Q: What does DFT (LDA) give for OsAl (space group Pm-3m)?
A: The volume of the unit cell (2 atoms) is 26.27 Å³.

Q: What does MACE-MPA-0 (machine-learned potential) give for FePtPdNi (space group Pmm2, orthorhombic)?
A: The volume of the conventional unit cell is 165.0 Å³ and the number of formula units Z is 3.

Task: estimate the DFT-PBEsol result for BaPtAs₂ (space group Cmcm, orthorhombic).
Answer: cell volume (16 atoms) 363.8 Å³

Q: What does PET-OMAD-S (machine-learned potential) give for VRh (space group Pmma, orthorhombic)?
A: The unit cell volume is 157.9 Å³ and the number of formula units Z is 6.

Task: estimate the r²SCAN+D3(BJ) result for Ca₃InO (space group Pm3̄m, cubic).
Answer: unit cell volume (Z = 1) 113.5 Å³ and volume per atom 22.69 Å³

Task: estimate the DFT (LDA) result for fcc Ni.
Answer: cell volume V 40.11 Å³ and number of atoms in the cell 4

Q: What does DFT-r2SCAN give for Pt₃B₂ (space group R3̄c, rhombohedral)?
A: The conventional cell volume (hexagonal axes, Z = 6) is 368.4 Å³ and the volume per atom is 12.28 Å³.

Task: estimate the r²SCAN+rVV10 result for TiF₄ (space group I4/mmm, tetragonal).
Answer: cell volume 117.5 Å³ and number of formula units Z 2

Q: What does DFT-r2SCAN give for CrWO₄ (space group P2/c, monoclinic)?
A: The volume of the unit cell is 127.2 Å³, the number of formula units Z is 2 and the volume per atom is 10.60 Å³.

Task: estimate the PET-MAD-S 1.6 (machine-learned potential) result for Ti3N (space group R-3c).
Answer: volume of the conventional unit cell (hexagonal axes, 24 atoms) 330.7 Å³

Q: What does DFT-PBEsol give for PbAs2O6 (space group P-31m)?
A: The unit-cell volume (9 atoms) is 118.1 Å³.

Q: What does PET-OMat-S (machine-learned potential) give for WVN₂ (space group Pmma, orthorhombic)?
A: The cell volume is 76.31 Å³ and the number of formula units Z is 2.

Q: What does MACE-MPA-0 (machine-learned potential) give for L21 TaCo₂Al?
A: The cell volume (Z = 4) is 206.5 Å³.

Task: estimate the DFT-r2SCAN result for Ir₈CoRu (space group P4/m, tetragonal).
Answer: unit-cell volume 137.7 Å³ and number of formula units Z 1

Q: What does DFT-PBE give for Hf3Nb3Al2C4 (space group P3m1)?
A: The conventional cell volume (Z = 1) is 171.8 Å³.

Q: What does r²SCAN+rVV10 give for HfReSi (space group P-62m)?
A: The volume of the unit cell is 139.9 Å³ and the number of atoms in the cell is 9.

Task: estimate the PBE+D3(BJ) result for ordered AlP₀.₄As₀.₄Sb₀.₂ (space group R3m, rhombohedral).
Answer: cell volume (hexagonal axes, 30 atoms) 688.6 Å³

Q: What does PET-OMat-S (machine-learned potential) give for ordered Ga₁.₅Al₀.₅O₃ (space group Cm, monoclinic)?
A: The conventional cell volume (20 atoms) is 211.8 Å³.

Task: estimate the r²SCAN+rVV10 result for Cu₃InAlBi₃ (space group P1̄, triclinic).
Answer: volume of the conventional unit cell (80 atoms) 1818 Å³ and volume per atom 22.72 Å³

Task: estimate the DFT-PBEsol result for Mg₂ZrSnO₆ (space group I4/m, tetragonal).
Answer: unit cell volume 242.3 Å³ and number of atoms in the cell 20

Q: What does DFT-PBEsol give for Ca₄MgSe₅ (space group R3̄m, rhombohedral)?
A: The unit cell volume (hexagonal axes, 30 atoms) is 726.4 Å³.

Task: estimate the MACE-MPA-0 (machine-learned potential) result for AgCu7O4 (space group R-3m) (remark: doubtful: it relaxed to a cell whose proportions differ from the given one's by over 8%).
Answer: cell volume V (hexagonal axes, Z = 3) 496.5 Å³ and volume per atom 13.79 Å³

Task: estimate the DFT-PBEsol result for PdAu2Zn2 (space group R-3m).
Answer: unit-cell volume (hexagonal axes) 226.6 Å³ and number of formula units Z 3

Q: What does DFT-PBE give for GaAl₂N₂As (space group Imm2, orthorhombic)?
A: The unit cell volume is 169.0 Å³, the number of formula units Z is 2 and the volume per atom is 14.08 Å³.

Task: estimate the revPBE result for cubic BaSnO3 (space group Pm-3m).
Answer: volume of the unit cell (5 atoms) 75.73 Å³ and volume per atom 15.15 Å³

Task: estimate the DFT (LDA) result for CsLiZnS₂ (space group I4̄m2, tetragonal).
Answer: volume of the conventional unit cell 211.7 Å³, number of atoms in the cell 10 and volume per atom 21.17 Å³

Q: What does PET-OMat-S (machine-learned potential) give for VMoO₅ (space group P4/n, tetragonal)?
A: The volume of the conventional unit cell is 204.6 Å³, the number of formula units Z is 2 and the volume per atom is 14.62 Å³.

Q: What does DFT-PBE give for MoNiCuAl (space group Pmmm, orthorhombic)?
A: The unit cell volume (4 atoms) is 53.07 Å³.

Task: estimate the DFT-r2SCAN result for SrNb4O8 (space group Cm).
Answer: cell volume V 987.5 Å³ and number of formula units Z 6

Q: What does optB86b-vdW give for Na₂Ti₆O₁₃ (space group C2/m, monoclinic)?
A: The unit cell volume is 513.7 Å³ and the number of atoms in the cell is 42.

Q: What does SevenNet-l3i5 (machine-learned potential) give for Hf4Zn2Cd5 (space group P2/m)?
A: The cell volume is 223.8 Å³ and the number of formula units Z is 1.

Task: estimate the PET-OMat-S (machine-learned potential) result for B2 CoAl (space group Pm3̄m, cubic).
Answer: unit-cell volume (Z = 1) 23.18 Å³